Calculated properties

Calculations on HfGeO₄ [I4₁/amd] with DFT-PBEsol yield a unit-cell volume (Z = 4) of 278.3 Å³. Calculations on Ce₂CmO₆ [P3̄m1] with DFT-r2SCAN yield a unit-cell volume of 120.0 Å³, a number of atoms in the cell of 9 and a volume per atom of 13.33 Å³. With OFR2, we obtain for Hf₂RhAu₃ [P4mm] a unit-cell volume (Z = 1) of 104.3 Å³. Calculations on SrCaSi₂N₄ [I4̄] with DFT-r2SCAN yield a unit-cell volume of 201.4 Å³ and a number of formula units Z of 2. Calculations on MgZnHgO₃ [P2/m] with GAM yield a unit-cell volume of 154.5 Å³, a number of formula units Z of 2 and a volume per atom of 12.87 Å³. Calculations on Rh₃P₃I₅Cl [P31m] with rVV10 yield a unit-cell volume (12 atoms) of 308.4 Å³. Calculations on Ag2NiSnS4 [Fmm2] with BEEF-vdW yield a unit-cell volume of 743.0 Å³ and a number of atoms in the cell of 32. With SevenNet-l3i5 (machine-learned potential), we obtain for Y₂HfIn₂ [Immm] (remark: doubtful: it relaxed to a cell whose proportions differ from the given one's by over 8%) a unit-cell volume of 269.2 Å³ and a number of formula units Z of 2. Calculations on ScZrNi₄Al₂ [P6̄m2] with PET-OMat-S (machine-learned potential) yield a unit-cell volume of 116.8 Å³ and a number of formula units Z of 1. With DFT-PBEsol, we obtain for UNiSb₂ [P4/nmm] (remark: not the ground state) a unit-cell volume of 164.6 Å³ and a number of atoms in the cell of 8. Calculations on La₆BiPSe₄ [C2/m] with DFT-PBEsol yield a unit-cell volume of 683.2 Å³, a number of formula units Z of 2 and a volume per atom of 28.46 Å³. Calculations on ZrGe [Cmcm] with DFT-PBEsol yield a unit-cell volume (Z = 4) of 146.3 Å³. Calculations on NaCuH₂S₂ [Pccm] with DFT-PBE yield a unit-cell volume of 205.5 Å³ and a number of atoms in the cell of 12. With DFT-PBEsol, we obtain for ZnGeSi₂O₇ [C2] a unit-cell volume of 227.4 Å³, a number of atoms in the cell of 22 and a volume per atom of 10.34 Å³. Calculations on Fe₂CoMn [Imm2] with PET-OMat-S (machine-learned potential) yield a unit-cell volume of 82.37 Å³, a number of atoms in the cell of 8 and a volume per atom of 10.30 Å³. Calculations on Ca₄PS₂Cl [I4/mmm] with DFT-r2SCAN yield a unit-cell volume of 383.0 Å³ and a number of formula units Z of 2. Calculations on CsZrI₃ [P6₃/mmc] with r2SCAN+rVV10 yield a unit-cell volume of 392.6 Å³ and a number of formula units Z of 2. With r2SCAN+U, we obtain for La₃WO₇ [P2₁/m] a unit-cell volume (Z = 2) of 326.9 Å³ and a volume per atom of 14.86 Å³. With r2SCAN+D3(BJ), we obtain for SiS2-type BeBr₂ a unit-cell volume of 317.8 Å³, a number of atoms in the cell of 12 and a volume per atom of 26.49 Å³. Calculations on RhPtZnIn [Pmmm] with DFT-PBEsol yield a unit-cell volume (Z = 1) of 60.78 Å³. With r2SCAN+rVV10, we obtain for Rh2Si2Se [P63/mmc] a unit-cell volume of 159.6 Å³ and a number of atoms in the cell of 10. Calculations on CoTiAl₂ [R3m] with DFT-PBEsol yield a unit-cell volume (hexagonal axes, 12 atoms) of 173.9 Å³ and a volume per atom of 14.49 Å³. With DFT-r2SCAN, we obtain for Zr₄RhSi [Cmmm] a unit-cell volume (Z = 8) of 939.8 Å³ and a volume per atom of 19.58 Å³. With DFT-PBEsol, we obtain for Ca₂Nb₂O₇ [C2/m] a unit-cell volume (Z = 2) of 347.8 Å³ and a volume per atom of 15.81 Å³.